| crystal | space group | method | result |
|---|---|---|---|
| CoCs2Br4Cl2 | #71 | r2SCAN+U+rVV10 | unit cell volume 547.4 Å³; number of atoms in the cell 18 |
| Co2YSi2 | #139 | DFT (r2SCAN) | unit cell volume (Z = 2) 144.3 Å³ |
| rubidium lithium sulfate (RbLiSO4) | #216 | DFT (PBEsol) | volume of the conventional unit cell 459.0 Å³; number of formula units Z 4; volume per atom 16.39 Å³ |
| Sn3Si2Ge | #8 | DFT (PBEsol) | volume of the unit cell 327.4 Å³; number of formula units Z 2 |